Computed values

Formula & Space group & Method & Result \\
\hline
tetragonal SrYSe2F & No. 129 & PET-MAD-S 1.6+D3(BJ) (machine-learned potential) & bulk modulus 56 GPa \\
triclinic silver aluminum sulfide Ag9AlS6 & No. 1 & r2SCAN & effective mass of holes at 8° to the ab-plane normal 1.2 m_0; hole effective mass along a direction 3° from [1−10] 1.5 m_0; hole effective mass along a direction 9° from [110] 2.2 m_0 \\
W(110) coating on Ta2O5(100) (B-type pentoxide structure) & - & r2SCAN+rVV10 & interface distance d_int 1.62 Å \\
Sr2CaYS4 & P2/m & r2SCAN & stiffness matrix element C46 16.1 GPa \\